Calculated properties

Within EAM (force field), fluorite-type copper dialuminide (Fm-3m) is found to have a unit cell volume (12 atoms) of 204.2 Å³ and a volume per atom of 17.02 Å³.

Within DFT (LDA), In1 Mo3 (P4/mmm) is found to have a unit cell volume of 65.81 Å³ and a number of formula units Z of 1.

Within DFT-r2SCAN, Ca2 Ga1 N3 Sn1 (P21/c) is found to have a unit cell volume (56 atoms) of 833.8 Å³.

Within rMS-RPBEl, Ag1 Ga2 V1 (P4/mmm) is found to have a volume of the unit cell of 60.82 Å³, a number of formula units Z of 1 and a volume per atom of 15.20 Å³.

As1 B1 Ba2 Pd6 (R-3m) was studied in DFT-r2SCAN, where its cell volume (hexagonal axes, 30 atoms) equals 586.5 Å³.

Ba1 Be1 Br3 H1 (P21/c) was studied in HSE06+D3, where its unit-cell volume (24 atoms) equals 630.0 Å³.

Within r²SCAN+rVV10, Ba1 Na1 P1 (F-43m) is found to have a volume of the conventional unit cell of 388.8 Å³ and a number of atoms in the cell of 12.

Within DFT-PBEsol, Co1 Ni3 (R-3m) is found to have a unit cell volume (hexagonal axes) of 124.3 Å³ and a number of formula units Z of 3.

Within r²SCAN+U, Cr1 Ge2 Li1 O6 (R-3) is found to have a unit cell volume (hexagonal axes, Z = 3) of 323.4 Å³ and a volume per atom of 10.78 Å³.

C24H15F6O8PSe8 (P-1) was studied in r²SCAN+D3(BJ), where its unit cell volume equals 734.9 Å³ and its number of formula units Z equals 1.

N4 Sc2 Ti1 Zr1 (I4/mmm) was studied in DFT-r2SCAN, where its unit cell volume (16 atoms) equals 176.6 Å³.

Al2 P1 Sb1 (R3m) was studied in DFT-PBEsol, where its unit-cell volume (hexagonal axes) equals 294.9 Å³ and its number of formula units Z equals 3.

Within DFT-PBE, O12 Re1 W3 (Amm2) is found to have a conventional cell volume of 450.7 Å³ and a number of atoms in the cell of 32.

Within DFT-r2SCAN, La2 Mg1 Si3 (Fmmm) is found to have a unit cell volume of 1117 Å³, a number of atoms in the cell of 48 and a volume per atom of 23.28 Å³.

N1 Na1 Rb2 (C2) was studied in WC, where its cell volume V equals 235.3 Å³ and its number of formula units Z equals 2.

Within PET-MAD-S 1.6 (machine-learned potential), Ni1 Pt1 Si4 Zr2 (Cmc21) is found to have a unit cell volume of 505.1 Å³ and a number of formula units Z of 4.

Bi1 O6 Sb1 Te1 (P-31c) was studied in DFT-r2SCAN, where its cell volume (18 atoms) equals 259.6 Å³.

Within DFT-HSE06, potassium aluminate (Ima2) is found to have a cell volume V (16 atoms) of 232.8 Å³.

Within DFT-r2SCAN, B6 Sc1 Ti2 (R-3m) is found to have a unit cell volume (hexagonal axes) of 242.7 Å³, a number of formula units Z of 3 and a volume per atom of 8.990 Å³.

Within DFT-r2SCAN, Hg1 Nd1 (Pm-3m) (remark: doubtful: the cells may be in different spin or electronic states, so their differences needn't come from the stated change) is found to have a unit cell volume (Z = 1) of 58.00 Å³.

Ba2 N4 Ti1 Zr1 (P4mm) was studied in SevenNet-l3i5 (machine-learned potential), where its conventional cell volume (8 atoms) equals 140.4 Å³.

Hf3 O8 V1 (C222) was studied in DFT-PBEsol, where its cell volume V equals 311.5 Å³ and its number of atoms in the cell equals 24.

Within DFT-r2SCAN, Sc4ZrRh5 (P4/mmm) is found to have a conventional cell volume (10 atoms) of 168.1 Å³.

Within DFT-r2SCAN, ReRuIr4 (P2/m) is found to have a unit cell volume of 85.31 Å³ and a number of atoms in the cell of 6.

Within MACE-MPA-0+D3(BJ) (machine-learned potential), S (P3121) (remark: doubtful: it relaxed to a cell whose proportions differ from the given one's by over 8%) is found to have a volume of the conventional unit cell of 81.12 Å³ and a number of atoms in the cell of 3.

Within PET-OMAD-S (machine-learned potential), Au1 Cu6 Pt1 (Fm-3m) is found to have a volume of the unit cell (32 atoms) of 400.8 Å³.

Ag1 Ga1 Mg2 Se1 Te3 (Cc) was studied in DFT-r2SCAN, where its cell volume V (Z = 4) equals 975.1 Å³.

As3 Cs1 O12 Sn2 (R-3c) was studied in DFT-r2SCAN, where its unit cell volume (hexagonal axes, 108 atoms) equals 1671 Å³.

Nb2 Se3 Ta1 (R32) was studied in WC, where its cell volume (hexagonal axes) equals 320.2 Å³ and its number of atoms in the cell equals 18.

Hf1 S4 Sr2 (Pbam) was studied in DFT-r2SCAN, where its unit cell volume equals 349.8 Å³ and its number of formula units Z equals 2.

Within MACE-MPA-0 (machine-learned potential), Al3 Co1 Sc3 Si2 (P-62m) is found to have a unit cell volume (Z = 1) of 146.8 Å³.

Ge2 O8 Si1 Sn1 (P3) was studied in DFT-PBE, where its unit cell volume equals 227.1 Å³ and its number of formula units Z equals 1.